First-principles data

formula  symmetry  system  functional  result
LaFeAl₁₁  C2/m  -  r2SCAN  bulk modulus K 86 GPa
Ba3CeMn2O9  P-3m1  -  r2SCAN+U  principal EFG component Vzz at the Mn site -0.02 ×10²¹ V/m²; EFG asymmetry parameter η at the Mn site 0.00; Mn quadrupolar coupling constant CQ (absolute value) 0.158 MHz; highest zero-field quadrupole resonance frequency of the Mn nuclei 0.047 MHz
C₇H₉Cl₄Hg₂NO  P1̄  -  r2SCAN+rVV10  electron effective mass along a direction 8° from [100] 0.82 mₑ; electron effective mass along a direction 11° from [001] 1.1 mₑ; electron effective mass at 11° from the normal to the ac plane 3.3 mₑ
ZnTe  -  tellurium-on-zinc antisite (Te_Zn)  DD-RSH-CAM  ε(2+/+) − Ev 0.35 eV; Ec − ε(2+/+) 2.46 eV; ε(+/0) − Ev 0.73 eV; Ec − ε(+/0) 2.08 eV; ε(0/-) − Ev 1.67 eV; Ec − ε(0/-) 1.14 eV